Crystal & Symmetry & Functional & Onset of direct absorption at 1 per μm [eV] & Theoretical onset above band gap [eV] & Onset of direct absorption at 10 per μm [eV] & Direct absorption at 589 nm [per μm] & Efficiency of an ideal solar cell 0.5 μm thick by direct absorption [%] \\
\hline
AcI2Cl & Cmcm & r2SCAN+rVV10 shifted to the HSE06 gap & 4.43 & 0.38 & 4.78 & 0.00 & 0.0 \\
Cr$_2$KCs$_3$O$_8$ & P$\bar{3}$m1 & r2SCAN shifted to the HSE06 gap & 4.58 & 0.04 & 4.70 & 0.00 & 0.0 \\